[LDA] As2NbSi2Ti (P4mm): volume = 15.3 Å3/atom
[r²SCAN] intermetallic BaSr6Ca2 (C2/m): first-neighbor distance r(Ca–Ca) = 4.15 Å, first-neighbor distance r(Sr–Sr) = 4.18 Å, shortest Sr–Ca bond length = 4.20 Å, shortest Ba–Sr bond length = 4.23 Å
[r²SCAN] intermetallic BaMg6In4 (P-6m2): real part ε_1 of the complex permittivity for 633 nm light = -14, imaginary part of the dielectric constant at a wavelength of 633 nm = 35
[r²SCAN] C15 Ir2Sc(1 0 0) slab, terminated by a half-occupied layer of Sc, with 2 Ir beneath: outward relaxation of surface Sc atoms relative to the slab center = -0.34 Å
[r²SCAN+rVV10] LiLaIn2Cl6 (lithium lanthanum indium chloride) (C2/m): Bader volume averaged over Li sites = 3.7 Å3, Bader volume averaged over La sites = 20.4 Å3, Bader volume averaged over In sites = 31.7 Å3, Bader volume averaged over Cl sites = 31.7 Å3
[r²SCAN] intermetallic TiMnCoPt (Pmmm): incompressibility = 163 GPa
[r²SCAN+rVV10] LaHoPdTe3 (lanthanum holmium palladium telluride) (P21/m): V_zz(La) = 6.93 ×10²¹ V/m², EFG asymmetry parameter η at the La site = 0.72, La NQCC (absolute value) = 34.5 MHz, frequency of the uppermost La NQR line = 6.98 MHz, V_zz(Pd) = 1.16 ×10²¹ V/m², EFG asymmetry parameter η at the Pd site = 0.70
[r²SCAN+rVV10] BiUTe (bismuth uranium telluride) (P4/nmm): unscreened free-carrier plasma energy ħω_p = 3.95 eV, minimum Drude plasma frequency over polarization directions = 0.65 eV, lowest volume plasmon energy E_p = 15.47 eV, solar energy absorption of an opaque layer = 50 %, visible light transmittance of a 10 nm film = 47 %, width of the hyperbolic frequency range = 0.72 eV
[r²SCAN+U] NdTiO3 (neodymium titanium oxide) (Pnma), at T = 600 K: phonon frequency below which 50% of the heat is carried for a grain size of 100 nm = 73 cm^-1, phonon frequency below which 90% of the heat is carried for a grain size of 100 nm = 334 cm^-1
[r²SCAN with independent particles and HSE06's gap, at 589 nm] SrCu2GeS4 (P3221), gap: HSE06, wavelength: 589, thickness: 500: refractive index n at 589 nm (below the direct band gap) = 2.67, optical birefringence at λ = 589 nm (provided ħω is below the direct bandgap) = 0.014
[r²SCAN] intermetallic CuAuGa (P42/mmc): orbital-resolved DOS at E_F for Cu 3d (eV⁻¹ per Cu atom) = 0.10, orbital-resolved DOS at E_F for Au 5d (eV⁻¹ per Au atom) = 0.079, orbital-resolved DOS at E_F for Ga 4s (eV⁻¹ per Ga atom) = 0.088, orbital-resolved DOS at E_F for Ga 4p (eV⁻¹ per Ga atom) = 0.40
[r²SCAN] SrMnS2 (strontium manganese sulfide) (P21/c): AFM ordering temperature (T_N) = 270 K, mean-field estimate of the ordering temperature = 588 K, paramagnetic Curie temperature θ_p = -607 K, magnon energy bandwidth = 68 meV, spin-wave velocity v_sw (maximum) = 26 km s⁻¹, minimum spin-wave velocity = 4.0 km s⁻¹
[r²SCAN+U] KPbMoF6 (potassium lead molybdenum fluoride) (P-31c): valence-band hole effective mass within the ab plane = 27 m₀
[r²SCAN] EuPS3 (P21/c): formation energy relative to the convex hull = 0.0 meV per atom, E_coh per atom = 4.18 eV atom⁻¹, mass per unit volume = 3.97 g cm⁻³
[r²SCAN-L] TaMn2S6 (tantalum manganese sulfide) (C2/m): magnetic moment per atom = 0.58 μB per atom
[r²SCAN] Heusler CrGeRu2, at T = 600 K: 50% quantile of the κ_L-weighted phonon frequency distribution = 147 cm^-1, 90% quantile of the κ_L-weighted phonon frequency distribution = 215 cm^-1